Computed values

BaAu2P4 (011)/MoSe2 (0001) interface
functional: r2SCAN+rVV10 with HSE06 band edges
barrier height for holes going from BaAu2P4 to MoSe2: 0.649 eV
barrier height for electrons going from MoSe2 to BaAu2P4: 0.0140 eV

Ca4MgZnGa2 [R-3m]
functional: DFT-r2SCAN
ratio of absorption cross-section to particle volume for a small sphere suspended in water at wavelengths of 400 to 700 nm: 22 μm²/μm³
ratio of absorption cross-section to particle volume for a small sphere suspended in water at wavelengths of 700 to 1350 nm: 7.5 μm²/μm³